Computed values

Compound & Symmetry & Method & Result \\
\hline
SrNiSi$_{2}$O$_{6}$ & C2/c & r2SCAN+U & volume of the conventional unit cell 458.8 Å³; number of formula units Z 4 \\
FePd$_{2}$ & I4/mmm & r2SCAN meta-GGA & volume of the conventional unit cell (6 atoms) 84.90 Å³ \\